monoclinic LaAu2O4 (C2/c), at 600 K; r²SCAN; heat-carrier mean free path (median) 21 nm; median group speed of heat-conducting phonon modes 2.1 km/s; thermal-conductivity-weighted median phonon lifetime 9.2 ps